Simulation summary

## KNaLi6Pb2O8 (P1)
MACE-MPA-0 (machine-learned potential) results
volume of the conventional unit cell (18 atoms): 226.5 Å³

## hcp columbium (P63/mmc)
DFT (LDA) results
unit cell volume: 35.06 Å³
number of atoms in the cell: 2

## magnesium hexafluorogermanate (Fm-3m)
PET-MAD-S 1.6 (machine-learned potential) results
volume of the unit cell: 427.4 Å³
number of formula units Z: 4

## WTaSe4 (P-3m1)
PBE+D3(BJ) results
unit cell volume: 247.5 Å³
number of atoms in the cell: 12

## Ni2GaSb2 (P-3m1)
DFT-r2SCAN results
unit-cell volume (Z = 1): 101.9 Å³

## Ir5CoNb2 (I4/mmm)
PET-OMat-S (machine-learned potential) results
unit-cell volume: 235.9 Å³
number of atoms in the cell: 16
volume per atom: 14.74 Å³

## YLaBa8S10 (P4)
DFT-PBEsol results
conventional cell volume (20 atoms): 590.2 Å³
volume per atom: 29.51 Å³

## scheelite-type barium molybdate(VI) (I41/a)
DFT-PBEsol results
unit cell volume (Z = 4): 392.6 Å³

## Al2InNAs2 (I-4m2)
PET-OMAD-S (machine-learned potential) results
unit cell volume (Z = 2): 229.4 Å³

## Zn15HgSi8O40 (P1)
DFT-r2SCAN results
unit cell volume: 879.4 Å³
number of formula units Z: 1

## Bi2LiNa5 (P-4m2)
r²SCAN+rVV10 results
unit cell volume: 204.9 Å³
number of formula units Z: 1
volume per atom: 25.61 Å³

## VTaCSi (R3m)
DFT-r2SCAN results
unit cell volume (hexagonal axes, 12 atoms): 153.9 Å³

## sodium monoxide (Fm-3m)
PET-OMAD-S (machine-learned potential) results
volume of the conventional unit cell: 170.1 Å³
number of formula units Z: 4

## Cs2PdTe2 (Immm)
r²SCAN+rVV10 results
cell volume V (Z = 2): 378.9 Å³

## Hg2Ba8O7I2 (C222)
DFT-r2SCAN results
volume of the conventional unit cell (Z = 2): 1183 Å³
volume per atom: 31.12 Å³

## AlInZn3Se6 (R3)
DFT-r2SCAN results
volume of the conventional unit cell (hexagonal axes, 33 atoms): 817.9 Å³

## K3Cl2Br (P-6m2)
MS2 results
unit cell volume (6 atoms): 196.4 Å³

## ordered Mg2Si0.5Ge0.5 (P4/mmm)
DFT-r2SCAN results
unit cell volume: 128.1 Å³
number of atoms in the cell: 6
volume per atom: 21.36 Å³

## Zr3PbC2Ge2 (Cmm2)
PET-MAD-S 1.6 (machine-learned potential) results
conventional cell volume (16 atoms): 350.2 Å³

## HfCuCsSe3 (Cmcm)
r²SCAN+rVV10 results
unit cell volume (Z = 4): 624.7 Å³

## TiZr3S2Se6 (C2/m)
r²SCAN+D3(BJ) results
unit cell volume: 577.0 Å³
number of formula units Z: 2
volume per atom: 24.04 Å³

## lithium zinc nitride (F-43m)
revPBE+D3 results
volume of the conventional unit cell (Z = 4): 112.0 Å³
volume per atom: 9.330 Å³

## ZrMg2SiO6 (R3)
MACE-MPA-0 (machine-learned potential) results
unit-cell volume (hexagonal axes, 30 atoms): 309.6 Å³

## CaNiPt (Imma)
DFT-r2SCAN results
cell volume V: 201.4 Å³
number of atoms in the cell: 12